Calculated properties

Within r²SCAN, Ca₄Rh (space group I4₁/amd) is found to have a ρλ figure of merit along the worst transport axis of 33.2 ×10⁻¹⁶ Ω m².
Within r²SCAN, Ni₂Pd₈Al (space group C2/m) is found to have a ρλ figure of merit along the worst transport axis of 14.3 ×10⁻¹⁶ Ω m² and a transport spin polarisation of 40 %.
Nb₁₁W (space group Immm) was studied in r²SCAN, where its ρλ figure of merit along the worst transport axis equals 6.30 ×10⁻¹⁶ Ω m².
Within r²SCAN, Sr₂Pt₃In₅ (space group Cmc2₁) is found to have a ρλ figure of merit along the worst transport axis of 44.6 ×10⁻¹⁶ Ω m².
Within r²SCAN, RuAsO₄ (space group I4₁md) is found to have a ρλ figure of merit along the worst transport axis of 240 ×10⁻¹⁶ Ω m².
Within r²SCAN, Hf₃Pt₁₂Zn (space group P4/mmm) is found to have a ρλ figure of merit along the worst transport axis of 42.8 ×10⁻¹⁶ Ω m².
Within r²SCAN, Hf3SiC (space group Cmcm) is found to have a ρλ figure of merit along the worst transport axis of 23.1 ×10⁻¹⁶ Ω m².
Hf₄TiCu (space group P4/mmm) was studied in r²SCAN, where its ρλ figure of merit along the worst transport axis equals 21.0 ×10⁻¹⁶ Ω m².
Within r²SCAN, Ca₃Cu₄Zn₂ (space group C2/m) is found to have a ρλ figure of merit along the worst transport axis of 27.1 ×10⁻¹⁶ Ω m².
BaPdZn (space group P6̄m2) was studied in r²SCAN, where its ρλ figure of merit along the worst transport axis equals 27.3 ×10⁻¹⁶ Ω m².
GdPdTl (space group P6̄2m) was studied in r²SCAN, where its ρλ figure of merit along the worst transport axis equals 26.3 ×10⁻¹⁶ Ω m² and its transport spin polarisation equals 1 %.
Within r²SCAN, Zr2FeRh (space group P4/mmm) is found to have a ρλ figure of merit along the worst transport axis of 15.6 ×10⁻¹⁶ Ω m² and a transport spin polarisation of 54 %.
Within r2SCAN+rVV10, InTi₄Se₈ (space group R3̄m) is found to have a ρλ figure of merit along the worst transport axis of 142 ×10⁻¹⁶ Ω m².
Within r²SCAN, PdAuSe4 (space group P2/m) is found to have a ρλ figure of merit along the worst transport axis of 33.1 ×10⁻¹⁶ Ω m².
BiCu₂F₈ (space group I222) was studied in r2SCAN+U, where its ρλ figure of merit along the worst transport axis equals 265 ×10⁻¹⁶ Ω m² and its transport spin polarisation equals 56 %.
Within r²SCAN, Mn₃Pd₅Sn₂ (space group R3̄m) is found to have a ρλ figure of merit along the worst transport axis of 16.8 ×10⁻¹⁶ Ω m² and a transport spin polarisation of 30 %.
Within r2SCAN+rVV10, Ta₂NbSe₂S₄ (space group P3m1) is found to have a ρλ figure of merit along the worst transport axis of 163 ×10⁻¹⁶ Ω m² and a transport spin polarisation of 24 %.
Within r²SCAN, La2Mg3Ru2 (space group C2/m) is found to have a ρλ figure of merit along the worst transport axis of 36.8 ×10⁻¹⁶ Ω m².
Within r²SCAN, SrMgAg₄Zn₂ (space group R3̄m) is found to have a ρλ figure of merit along the worst transport axis of 19.1 ×10⁻¹⁶ Ω m².
Mg₂HfPd₃ (space group Cmmm) was studied in r²SCAN, where its ρλ figure of merit along the worst transport axis equals 12.9 ×10⁻¹⁶ Ω m².
Within r²SCAN, RhPt₂ (space group P3̄m1) is found to have a ρλ figure of merit along the worst transport axis of 10.4 ×10⁻¹⁶ Ω m².
Fe2Pd4Cu3 (space group C2/m) was studied in r²SCAN, where its ρλ figure of merit along the worst transport axis equals 14.8 ×10⁻¹⁶ Ω m² and its transport spin polarisation equals 66 %.
CoNbTe₅ (space group Cmcm) was studied in r2SCAN+rVV10, where its ρλ figure of merit along the worst transport axis equals 51.4 ×10⁻¹⁶ Ω m².
Within r²SCAN, Sr₂InAl (space group P4/mmm) is found to have a ρλ figure of merit along the worst transport axis of 17.0 ×10⁻¹⁶ Ω m².